| compound | space group | system | method | remark | result |
|---|---|---|---|---|---|
| AgBaGe3 | I4mm, No. 107 | - | r2SCAN meta-GGA | - | mass density 6.674 g/cm3; mean nearest-neighbour distance 2.825 Å; a-axis length 4.672 Å; c lattice constant 10.56 Å; average Ag-site bond length (5 nearest neighbors) 2.657 Å |
| Ba2LuO5 | Pmmn, No. 59 | - | r2SCAN meta-GGA | - | mass density 6.58 g/cm3; ΔE vs. competing phases 79 meV/atom; E_coh 5.49 eV per atom; electronic DOS g(E_F) 0.09 per eV per atom |
| Re5In3Tl2O20 | C2/m, No. 12 | - | r2SCAN meta-GGA | - | mass density 6.25 g/cm3; ΔE vs. competing phases 133 meV/atom; E_coh 5.12 eV per atom |
| Ni3Mg2Ge | R-3m, No. 166 | - | r2SCAN+rVV10 | - | mass density 6.19 g/cm3; ΔE vs. competing phases -55 meV/atom; E_coh 4.08 eV per atom; electronic DOS g(E_F) 0.37 per eV per atom |
| amorphous Ni68Y17Ta8La7 | - | - | r2SCAN meta-GGA | a learned potential made the glass | ρ 8.362 g/cm3; formation energy E_f -0.205 eV per atom |
| Pt2P | P2_1, No. 4 | spin-restricted | r2SCAN meta-GGA | - | mass density 14.35 g/cm3; E_coh 5.31 eV per atom; electronic DOS g(E_F) 0.291 per eV per atom |
| amorphous Fe65Ge35 | - | - | r2SCAN meta-GGA | a learned potential made the glass | ρ 7.78 g/cm3 |
| VCu3S3 | P4_2/mnm, No. 136 | - | r2SCAN+rVV10 | - | mass density 4.83 g/cm3; ΔE vs. competing phases 159 meV/atom; E_coh 4.30 eV per atom; electronic DOS g(E_F) 0.15 per eV per atom |